DFT results

## rhombohedral TlTmS$_2$ (space group R$\bar{3}$m), holes
HSE06 results
Seebeck coefficient at 900 K and a carrier concentration of 1e+18 cm⁻³: 519 μV K⁻¹
Seebeck coefficient at 900 K and a carrier concentration of 1e+19 cm⁻³: 323 μV K⁻¹
Seebeck coefficient at 900 K and a carrier concentration of 1e+20 cm⁻³: 147 μV K⁻¹